First-principles data

crystal & space group & system & theory & result \\
\hline
Sn$_{2}$Cu$_{3}$Ca & C2/m, No. 12 & - & DFT (r2SCAN) & real part of the dielectric constant at a wavelength of 633 nm -2.6; imaginary part of the dielectric function at 633 nm 13 \\
Zn$_{4}$CuO$_{5}$ & I$\bar{4}$, No. 82 & temperature: 300, mass of: Cu, mass: 20.0 & Boltzmann equation in r²SCAN+U, with Cu's mass set to 20 & mean phonon Γ/ω at 300 K (r2SCAN+U BTE, atomic mass of one species altered) 4.70 %; relative coherence contribution to the lattice thermal conductivity at 300 K (BTE, r2SCAN+U, mass of one element modified) 9.00 %; four-phonon scattering fraction for heat-carrying phonons at 300 K (BTE, r2SCAN+U, one element's mass changed) 20.0 %; phonon mean free path at 50% cumulative lattice thermal conductivity at 300 K (BTE, r2SCAN+U, one element's mass changed) 23.3 nm \\